DFT results

HISS predicts that Fe8B3C (space group P422) (remark: another spin order may be lower) has a total spin moment of 22.56 μB per formula unit.